Simulation summary

Compound; Space group; System; Theory; Remark; Result
R-3m KYS2(0001) on P-6m2 InSe(0001); -; -; r²SCAN+rVV10; -; "work of separation 0.24 J/m^2; closest atomic contact across the interface 3.51 Å; potential step due to the interface dipole -2.12 eV"
In2B4As3Sb3; P3m1; -; PET-MAD-S 1.6 (machine-learned potential); -; wavenumber of the lowest-lying optical phonon at the Brillouin zone centre (negative if imaginary) 28.41 1/cm
CrHf3Se6; R-3; -; DFT-r2SCAN; -; "chromium 3d occupation number per atom 4.9; normalized first moment of the occupied Cr 3d projected density of states about EF -1.90 eV; hafnium 5d occupation number per atom 2.8; selenium 4p occupation number per atom 4.6; normalized first moment of the occupied Se 4p projected density of states about EF -4.11 eV"
MgHgTe2; P-4m2; -; DFT-r2SCAN; -; "no 2.844; refractive index for light polarized along the c axis 2.751"
CsTmS2; R-3m; thulium-on-cesium antisite, under the most favorable growth conditions for the defect; r²SCAN+rVV10 with HSE06 band edges; further charges may be stable; "formation energy in the +2 charge state with the Fermi level at the valence band maximum -2.10 eV; formation energy in the +1 charge state with the Fermi level at the valence band maximum 0.12 eV"
AgAuSn; F-43m; -; DFT-r2SCAN; -; "electronic DOS in a window of about ±0.2 eV centered on the Fermi energy 0.361 states/eV per atom; Fermi-surface average of vF 11.43 10⁵ m/s; G_VRH 6.91 GPa; E_VRH 20.18 GPa; stiffness matrix element C11 89.59 GPa; stiffness matrix element C12 80.92 GPa"
Be2Si2As3P; C2; -; DFT-r2SCAN; -; formation energy from the elements -0.33 eV atom⁻¹
Cs3LaLu2S6; Cm; -; DFT-r2SCAN; -; formation energy from the elements -2.11 eV atom⁻¹
In4Ga3AlAs8; P-4m2; +1.5% uniaxial strain parallel to [110]; TASK; -; calculated VBM–CBM gap 0.97 eV
HgGaAlTe3Se; P1; -; DFT-r2SCAN; doubtful; electron band mass 0.16 m_e
NdNbO4; I41/amd; -; r²SCANh; 4f moments left out; net spin moment 0.00 μB/atom
Cu2InScO4; C2/m; -; DFT-r2SCAN; -; average Sc-site bond length (6 nearest neighbors) 2.133 Å